Computed values

1. Al4Ni15W (P4/mmm): r²SCAN ρλ figure of merit along the worst transport axis 70.8 ×10⁻¹⁶ Ω m², degree of transport spin polarisation 12 %
2. ZrYAs2 (R-3m): r²SCAN ρλ figure of merit along the worst transport axis 16.6 ×10⁻¹⁶ Ω m²
3. Pt6Sm2P3 (I4_1/amd): r²SCAN ρλ figure of merit along the worst transport axis 133 ×10⁻¹⁶ Ω m²
4. GaPtRhMn (Pmmm): r²SCAN ρλ figure of merit along the worst transport axis 29.6 ×10⁻¹⁶ Ω m²
5. Ca2PaPuN4 (P2/m): r²SCAN ρλ figure of merit along the worst transport axis 266 ×10⁻¹⁶ Ω m², degree of transport spin polarisation 98 %
6. GaCoTa (P-6m2): r²SCAN ρλ figure of merit along the worst transport axis 16.6 ×10⁻¹⁶ Ω m²
7. Au2GaAl (R3m): r²SCAN ρλ figure of merit along the worst transport axis 9.96 ×10⁻¹⁶ Ω m²
8. Rh2CoTe2 (Ibam): r²SCAN ρλ figure of merit along the worst transport axis 29.3 ×10⁻¹⁶ Ω m²
9. SnPd2LaSb (P4/nmm): r²SCAN ρλ figure of merit along the worst transport axis 25.6 ×10⁻¹⁶ Ω m²
10. Pd8NbMg2 (C2/m): r²SCAN ρλ figure of merit along the worst transport axis 23.0 ×10⁻¹⁶ Ω m²
11. AgYLa2 (P4mm): r²SCAN ρλ figure of merit along the worst transport axis 135 ×10⁻¹⁶ Ω m²
12. Al3CoMg (Pnma): r²SCAN ρλ figure of merit along the worst transport axis 17.9 ×10⁻¹⁶ Ω m²
13. Ni5FeMg2B2 (P4/mbm): r²SCAN ρλ figure of merit along the worst transport axis 17.4 ×10⁻¹⁶ Ω m², degree of transport spin polarisation 20 %
14. PdNb2Ta (Cmmm): r²SCAN ρλ figure of merit along the worst transport axis 12.7 ×10⁻¹⁶ Ω m²
15. Au2Pd3Cr (Cmmm): r²SCAN ρλ figure of merit along the worst transport axis 16.7 ×10⁻¹⁶ Ω m²
16. CuMn2Hf3 (P4/mmm): r²SCAN ρλ figure of merit along the worst transport axis 16.1 ×10⁻¹⁶ Ω m², degree of transport spin polarisation 22 %